Computed values

Ba3EuBr4F4 (space group P4mm) by r2SCAN+rVV10 => conventional cell volume 287.5 Å³, number of atoms in the cell 12
Rb6Na2MnW6O24·12H2O (space group R-3m, no. 166) by r2SCAN+U+rVV10 => conventional cell volume (hexagonal axes, 225 atoms) 2750 Å³
CaAu2Si2 (space group I4/mmm) by r²SCAN => conventional cell volume 188.7 Å³, number of formula units Z 2
Dy-211 (BaDy2CuO5) by r2SCAN+D4 => conventional cell volume (Z = 4) 486.7 Å³, volume per atom 13.52 Å³
FrCs2Cd3As3 (space group P-62m, no. 189) by HSEsol => conventional cell volume (9 atoms) 307.3 Å³
Ba2CaO3 (space group Immm, no. 71) by MACE-MPA-0 (machine-learned potential) => conventional cell volume 230.4 Å³, number of atoms in the cell 12
MgZn2Se3 (space group Cmc21, no. 36) by HSE06 => conventional cell volume (Z = 4) 581.3 Å³
MgMnO2 (space group P3m1, no. 156) by LDA => conventional cell volume 147.0 Å³, number of formula units Z 3
BiOF (space group R-3m) by rVV10 => conventional cell volume (hexagonal axes, Z = 6) 285.0 Å³
Pd2GeSi (space group P21/m, no. 11) by r²SCAN => conventional cell volume (8 atoms) 123.8 Å³
AcRh (space group Fm-3m, no. 225) by r²SCAN => conventional cell volume 216.0 Å³, number of formula units Z 4
Hf4NbC4 (space group I4/m, no. 87) by r²SCAN => conventional cell volume (Z = 2) 243.9 Å³
D019 MoCo3 (space group P63/mmc, no. 194) by MACE-MPA-0 (machine-learned potential) => conventional cell volume 92.59 Å³, number of formula units Z 2
HfNiBi (space group Pmma, no. 51) by r2SCAN+D3(BJ) => conventional cell volume 129.9 Å³, number of formula units Z 2
Sc2AgCd (space group Pmma, no. 51) by r²SCAN => conventional cell volume (Z = 2) 167.3 Å³, volume per atom 20.91 Å³
InGa2Zn (space group P4/mmm) by PBEsol => conventional cell volume (4 atoms) 77.60 Å³